{"formula": "CaTi(BO3)2", "sg": "R-3", "xc": "r2SCAN", "density [g/cm³]": 3.27, "energy above competing phases [meV/atom]": 7, "cohesive energy [eV/atom]": 6.66}
{"formula": "Zn4FeSe5", "sg": "Cm", "xc": "r2SCAN", "density [g/cm³]": 5.19}
{"formula": "a-Si–Mg–O–N (32.4 at.% Si, 8.1 at.% Mg, 32.7 at.% O and 26.8 at.% N)", "xc": "r2SCAN+rVV10", "remark": "a learned potential made the glass", "density [g/cm³]": 2.836, "Young's modulus [GPa]": 152, "mean coordination of the cations": 4.19, "mean bond length [Å]": 1.792, "formation energy [eV/atom]": -2.05}
{"formula": "Cs₃SmSb₂", "sg": "Pccm, no. 49", "xc": "r2SCAN+rVV10", "density [g/cm³]": 4.32, "energy above competing phases [meV/atom]": 37}